1. orthorhombic Au2 Cu1 O4 (Fddd, No. 70): r2SCAN meta-GGA mass density 9.41 g/cm3, energy above the convex hull of competing phases 79 meV/atom, energy of cohesion 3.41 eV atom⁻¹
2. CoMoN2 (P63/mmc): r2SCAN meta-GGA mass density 7.96 g/cm3, energy above the convex hull of competing phases -24 meV/atom, energy of cohesion 5.34 eV atom⁻¹
3. amorphous As50Ge8Se42: r2SCAN+rVV10 (remark: a learned potential made the glass) ρ 4.451 g/cm3, tensile modulus 17.3 GPa, mean coordination number 2.66, average distance between bonded atoms 2.443 Å, formation energy E_f -0.0210 eV atom⁻¹
4. Ba5CAs2 (P1): r2SCAN meta-GGA mass density 4.43 g/cm3, energy above the convex hull of competing phases 26 meV/atom
5. monoclinic Nb1 Pt3 S8 (C2/m, No. 12): r2SCAN+rVV10 mass density 6.648 g/cm3, mean nearest-neighbour distance 2.406 Å, cell parameter a 22.55 Å, unit-cell parameter b 3.527 Å, unit-cell parameter c 6.094 Å, conventional unit-cell parameter β 105.5 °
6. amorphous SiCaOxNy (Si:Ca = 53:47, O:N = 63:37): r2SCAN+rVV10 (remark: a learned potential made the glass) ρ 2.952 g/cm3, tensile modulus 109.608 GPa, cation coordination number (mean) 4.973, average distance between bonded atoms 2.114 Å, formation energy E_f -2.493 eV atom⁻¹
7. rhombohedral Au4 Ca2 Mg1 Sr1 (R-3m, No. 166): r2SCAN meta-GGA mass density 8.62 g/cm3
8. amorphous Co73B15Ga12: r2SCAN meta-GGA (remark: a learned potential made the glass) ρ 8.41 g/cm3
9. tetragonal Ag2 Au4 Sr1 (I4/mmm, No. 139): r2SCAN+rVV10 mass density 13.01 g/cm3, energy above the convex hull of competing phases 5 meV/atom, energy of cohesion 3.73 eV atom⁻¹, N(EF) 0.34 per eV per atom
10. YIrO4 (Pc): r2SCAN meta-GGA mass density 7.69 g/cm3, energy of cohesion 5.80 eV atom⁻¹
11. amorphous Al0.69Si0.26B0.05O1.63: r2SCAN+rVV10 (remark: a learned potential made the glass) ρ 2.84 g/cm3
12. tetragonal Cu2 Ru1 V1 (P4/mmm, No. 123): DFT (PBEsol) mass density 9.486 g/cm3, mean nearest-neighbour distance 2.455 Å, cell parameter a 3.471 Å, unit-cell parameter c 4.054 Å, average nearest-neighbor distance at the 12-coordinate Cu site 2.597 Å
13. trigonal Cd1 Mg2 S2 Se1 (P3m1, No. 156): r2SCAN+rVV10 mass density 4.38 g/cm3, energy of cohesion 3.60 eV atom⁻¹
14. cubic As1 S4 Tl3 (I-43m, No. 217): r2SCAN+rVV10 mass density 6.20 g/cm3, energy above the convex hull of competing phases 45 meV/atom, energy of cohesion 3.13 eV atom⁻¹ [lab value: As1 S4 Tl3 (Pnma): density = 6.2 g/cm³]
15. La2RhPdB2N2 (C2): r2SCAN meta-GGA mass density 7.822 g/cm3, mean nearest-neighbour distance 1.904 Å, cell parameter a 5.481 Å, unit-cell parameter b 16.43 Å, unit-cell parameter c 7.593 Å, conventional unit-cell parameter β 90.02 °
16. triclinic Mo1 N5 Ti3 (P-1, No. 2): r2SCAN meta-GGA mass density 5.59 g/cm3, energy of cohesion 6.31 eV atom⁻¹, N(EF) 0.189 per eV per atom
17. amorphous In0.5Sn0.27Ga0.14Al0.09O1.635: r2SCAN+rVV10 (remark: a learned potential made the glass) ρ 6.25 g/cm3
18. amorphous SiYOxNy (Si:Y = 63:37, O:N = 89:11): a learned potential ρ 3.512 g/cm3, number density (ρN) 74.032 atoms/nm³, mean coordination number (CN) of cations 4.945
19. orthorhombic Co1 F6 Li1 Rb2 (Immm, No. 71): r2SCAN+U mass density 4.28 g/cm3
20. tetragonal Fe2 Ga1 Mn1 (P4/mmm, No. 123): r2SCAN meta-GGA mass density 7.78 g/cm3
21. triclinic C12 Hf48 O12 S1 (P1, No. 1), nonmagnetic calculation: r2SCAN meta-GGA mass density 12.97 g/cm3, energy of cohesion 7.25 eV atom⁻¹, N(EF) 0.353 per eV per atom
22. orthorhombic Cu4 Si2 Sr1 (Cmmm, No. 65): r2SCAN meta-GGA mass density 6.02 g/cm3, energy above the convex hull of competing phases 53 meV/atom, energy of cohesion 4.05 eV atom⁻¹, N(EF) 0.35 per eV per atom
23. Mn5Co24 (I-43m): r2SCAN meta-GGA mass density 8.56 g/cm3, energy of cohesion 4.50 eV atom⁻¹, N(EF) 0.77 per eV per atom
24. VZrS2Se2 (C2/m): r2SCAN+rVV10 mass density 4.660 g/cm3, mean nearest-neighbour distance 2.480 Å, cell parameter a 13.34 Å, unit-cell parameter b 3.550 Å, unit-cell parameter c 6.150 Å, conventional unit-cell parameter β 117.0 °
25. rhombohedral Au4 Ni1 Sn10 (R-3m, No. 166): r2SCAN meta-GGA (remark: elastically unstable) mass density 9.30 g/cm3
26. cubic Ge2 In6 O9 Pt1 (Fm-3m, No. 225): r2SCAN meta-GGA mass density 7.56 g/cm3, energy above the convex hull of competing phases -27 meV/atom, energy of cohesion 4.59 eV atom⁻¹
27. trigonal B8 Be1 C2 Ti7 (P-3m1, No. 164): r2SCAN meta-GGA mass density 4.41 g/cm3, energy above the convex hull of competing phases 51 meV/atom, energy of cohesion 6.59 eV atom⁻¹, N(EF) 0.16 per eV per atom
28. Mo65Ni35 glass: r2SCAN meta-GGA (remark: a learned potential made the glass) ρ 9.80 g/cm3
29. defect chalcopyrite HgGa2Se4: optB86b-vdW mass density 6.00 g/cm3, energy above the convex hull of competing phases -24 meV/atom [lab value: density = 6.18 g/cm³ (defect chalcopyrite)]
30. La6Cu7ScO14 (R-3): r2SCANh mass density 5.34 g/cm3, energy above the convex hull of competing phases 38 meV/atom
31. cubic Co13 Ge3 (Pm-3m, No. 221): r2SCAN meta-GGA mass density 9.04 g/cm3, energy of cohesion 4.57 eV atom⁻¹, N(EF) 0.68 per eV per atom
32. monoclinic O1 Sc4 Zr1 (C2/c, No. 15): r2SCAN meta-GGA mass density 4.00 g/cm3, energy above the convex hull of competing phases 25 meV/atom, energy of cohesion 5.16 eV atom⁻¹, N(EF) 0.94 per eV per atom